AlAu2In [P4/mmm, #123] / HSE06 / volume of the unit cell: 73.75 Å³ / number of atoms in the cell: 4